Simulation summary

monoclinic Pb₄SnSe₅ in #12 / PBEsol / unit-cell volume (Z = 2) 559.1 Å³ / volume per atom 27.96 Å³
orthorhombic AlHTe in #61 / HSE06+D3 / unit-cell volume 515.0 Å³ / number of atoms in the cell 24
Mg2Mn2SnSb in P4mm / r²SCAN / unit-cell volume (6 atoms) 125.7 Å³
MoOI4 in P1 / r2SCAN+rVV10 / unit-cell volume 183.6 Å³ / number of atoms in the cell 6 / volume per atom 30.60 Å³
rhombohedral AuIn₂Sn₂Sb in #160 / PBEsol / unit-cell volume (hexagonal axes, Z = 3) 485.0 Å³ / volume per atom 26.94 Å³
orthorhombic Cs₂NaTlBi₂ in #72 / r2SCAN+rVV10 / unit-cell volume 991.9 Å³ / number of atoms in the cell 24
tetragonal LaAu₄Ag₂ in #139 / WC / unit-cell volume 276.8 Å³ / number of formula units Z 2
tetragonal UPtAs₂ in #129 / PET-OMat-S (machine-learned potential) / unit-cell volume (8 atoms) 150.8 Å³